InMg16Sr2 (space group R3m)
functional: r2SCAN
net magnetic moment: 0.00 μB/formula unit

CrAuCuO5 (space group Pnma)
functional: r²SCAN+U
magnetic moment per formula unit: 0.00 μB

GaCa2SbO6 (space group R-3)
functional: r2SCAN
net moment per formula unit: 0.00 μB

PtNbGe (space group Pnma)
functional: r2SCAN
total magnetic moment per formula unit: 0.00 μB

weberite-type NbGd3O7 (space group C2221)
functional: r²SCANh
remark: other calculations of this phase find no net moment
total spin moment: 21.00 μB per formula unit

CoNiAs2 (space group Pnnm)
functional: r2SCAN
total spin moment: 0.51 μB/formula unit

Ni4CuSr6O15 (space group C2)
functional: r2SCAN
magnetic moment per formula unit: 0.00 μB

RuHg3Mg8S12 (space group P1)
functional: r2SCAN
total magnetic moment: 2.00 μB per formula unit